crystal & symmetry & functional & result \\
\hline
H$_{2}$InO$_{5}$P & P-1 & PBEsol & unit cell volume 186.3 Å³; number of formula units Z 2 \\
cyanospinel C$_{4}$K$_{2}$N$_{4}$Zn & - & PBE & volume of the unit cell 2042 Å³; number of atoms in the cell 88 \\
BrCl$_{5}$GeRb$_{2}$ & I4mm & PBEsol & unit-cell volume (Z = 2) 501.4 Å³; volume per atom 27.86 Å³ \\
LiZnN & F-43m & vdW-DF2 & cell volume (12 atoms) 127.2 Å³ \\